[r2SCAN meta-GGA] CaInNbO5 (C2/c, No. 15): mean electron effective mass = 0.63 electron masses
[r2SCAN meta-GGA] HfTa2O6 (P42/mnm, No. 136): density = 9.74 g/cm³, energy above competing phases = 103 meV/atom, cohesive energy = 7.46 eV/atom
[HSE06 hybrid DFT] Gd2W4O15 (P21/c, No. 14), (001) slab, terminated by O over Gd and O, from the bulk band edges: surface ionization energy = 7.00 eV
[r²SCAN+rVV10] RaPoO3 (P21/m): electron density of states mass = 2.8 m_e, effective density of conduction states at 300 K = 1.2e+20 per cm³, distance to the next conduction band = 1.06 eV, hole mass = 0.54 m_e, hole density of states mass = 3.3 m_e, effective density of valence states at 300 K = 1.5e+20 per cm³
[GW (G0W0@r²SCAN)] La2SiO5 (lanthanum oxyorthosilicate) (P21/c, No. 14): quasiparticle weight at valence top = 0.77, quasiparticle weight at conduction bottom = 0.82
[GW (G0W0@r²SCAN)] AgTiF6 (P-1): calculated band gap = 3.52 eV
[r2SCAN meta-GGA] SrRh4Si3 (P4/mmm, No. 123): rms displacement along one axis at 0 K (Sr) = 0.039 Å, rms displacement along one axis at 0 K (Rh) = 0.034 Å, rms displacement along one axis at 0 K (Si) = 0.047 Å
[HSE06 + spin-orbit coupling] Ca2CrN3 (P-1), electrons: highest power factor over relaxation time (300 K) = 10 ×10¹⁰ W/(m K² s), highest power factor over relaxation time (600 K) = 27 ×10¹⁰ W/(m K² s), highest power factor over relaxation time (900 K) = 38 ×10¹⁰ W/(m K² s)
[r²SCAN shifted to the HSE06 gap] Mg2OS (Pmmn, No. 59): refractive index at long wavelengths = 2.04, electronic permittivity = 4.17, refractive index at 589 nm = 2.09, birefringence at long wavelengths = 0.046, birefringence at 589 nm = 0.052, Abbe number = 29
[HISS+SOC] AuGa4AlSb6 (P3m1, No. 156): density of states within about 0.4 eV of the Fermi level = 0.189 states/eV per atom
[r2SCAN meta-GGA] Hf3Pd4Al (P4/mmm, No. 123): resistivity times mean free path along worst axis = 30.1 ×10⁻¹⁶ Ω m²
[r2SCAN meta-GGA] SnGe2O4 (P42/mbc, No. 135), at 300 K: frequency below which heat is carried (50%) = 43 cm-1, frequency below which heat is carried (90%) = 121 cm-1
[r2SCAN meta-GGA] Hf4In3 (P6/mmm, No. 191): interband ε2 (3 eV) = 14, interband ε2 (5 eV) = 15
[PBEsol+SOC] MgDyAlPb2 (P3m1, No. 156): density of states within about 0.2 eV of the Fermi level = 1.603 states/eV per atom, largest spin moment on one atom = 4.425 μB, largest orbital moment on one atom, in size = 2.895 μB
[r2SCAN meta-GGA] Ni5Rh4Cu (C2/m): states at the Fermi level = 1.05 per eV per atom
[r2SCAN meta-GGA] aluminogermanate sodalite Li4Al3Ge3O12I: electronic permittivity = 2.66, ionic permittivity = 2.73, refractive index = 1.63, birefringence = 0.000, reflectance below the gap = 0.058, electronic polarisability = 28.3 Å³ per formula unit
[r²SCAN+rVV10] GaTeCl (Pnnm, No. 58): band centre from the valence band top (filled shells, Te 5p) = -1.99 eV, electrons per atom (filled shells, Cl 3p) = 5.4, band centre from the valence band top (filled shells, Cl 3p) = -2.42 eV
[r2SCAN meta-GGA] CaRuO5 (P21/c, No. 14): density = 3.78 g/cm³, energy above competing phases = 175 meV/atom, cohesive energy = 4.62 eV/atom
[anisotropic Eliashberg theory in r²SCAN] Mg6GaSi2 (P-3m1, No. 164), spin-orbit: if heavy: superconducting temperature by anisotropic Eliashberg theory in r2SCAN, with any correction for spin-orbit coupling = 0.0 K
[PBEsol on HSE06 bands + spin-orbit coupling] MgZnO2 (P63mc, No. 186), at 1.5 GPa: electron mobility at 300 K (mean over directions) = 237.3 cm²/(V s), electron mobility at 300 K (in the basal plane) = 256.0 cm²/(V s), electron mobility at 300 K (along c) = 199.9 cm²/(V s)
[G0W0+BSE] SrZn2F6 (P-31m): binding energy of the lowest direct exciton = 1.862 eV, energy of the lowest bright exciton = 7.444 eV, refractive index at 589 nm with excitons = 1.476
[r²SCAN with HSE06 band edges] ZnGa4As4S (R3m, No. 160), C atom occupying an As lattice site (C(As)), site 3a at 0 0 0.75, in the growth that favours it most: formation energy with Fermi level at valence band top (charge 0) = 1.66 eV, formation energy with Fermi level at valence band top (charge -1) = 1.70 eV
[r2SCAN meta-GGA] SrGe2 (I41/amd), (112) surface: surface energy = 0.51 J/m²
[r2SCAN meta-GGA] Sr8Pt2In (C2/m): plasma frequency = 2.10 eV, rms Fermi velocity = 2.79 ×10⁵ m/s, resistivity times mean free path = 33.9 ×10⁻¹⁶ Ω m², lowest plasma frequency = 1.92 eV, highest plasma frequency = 2.18 eV, resistivity times mean free path along best axis = 31.5 ×10⁻¹⁶ Ω m²